Calculated properties

## AgCd3(CO3)4 [C2]
r2SCAN results
μ_0M: 0.049 T
spin polarization of the density of states at the Fermi level: -94 %

## GdCl3·6H2O [P2/c]
r2SCAN+rVV10 results
μ_0M: 0.34 T

## Rb2U3PuO12 [R-3m]
r2SCAN+U results
μ_0M: 0.13 T

## LiTlNpSe3 [Cmcm]
r2SCAN+rVV10 results
μ_0M: 0.22 T

## Am4O4S3 [Amm2]
r2SCAN results
μ_0M: 1.40 T
spin polarization of the density of states at the Fermi level: 100 %

## ZrRh4Sn3 [I4/mmm]
r2SCAN results
μ_0M: 0.078 T
spin polarization of the density of states at the Fermi level: -4 %

## GdCrIrO6 [P-31c]
r2SCAN+U results
μ_0M: 0.74 T

## La4IrIn3 [P4/mmm]
r2SCAN results
μ_0M: 0.009 T
spin polarization of the density of states at the Fermi level: -4 %

## Sc5Al4 [P63/mcm]
r2SCAN results
μ_0M: 0.041 T
spin polarization of the density of states at the Fermi level: 8 %

## ScZrCo2 [Fm-3m]
r2SCAN results
μ_0M: 0.22 T
spin polarization of the density of states at the Fermi level: 50 %

## Fe2Ni8Sn [C2/m]
r2SCAN results
μ_0M: 0.95 T
spin polarization of the density of states at the Fermi level: -51 %

## Nb6VPt [Pm-3]
r2SCAN results
μ_0M: 0.14 T
spin polarization of the density of states at the Fermi level: -7 %

## LaRh2Cu4 [I4/mmm]
r2SCAN results
μ_0M: 0.14 T
spin polarization of the density of states at the Fermi level: -21 %

## RbMnP2Se7 [P1]
r2SCAN+rVV10 results
μ_0M: 0.16 T
spin polarization of the density of states at the Fermi level: 100 %

## FeSb2 [I4/mcm]
r2SCAN results
μ_0M: 0.50 T
spin polarization of the density of states at the Fermi level: -26 %

## Ti2Ni9Ga [P4/mmm]
r2SCAN results
μ_0M: 0.046 T
spin polarization of the density of states at the Fermi level: -70 %